Q: What does rigid-ion Morse (force field) give for brookite TiO2?
A: The cell volume (Z = 8) is 259.5 Å³ and the volume per atom is 10.81 Å³.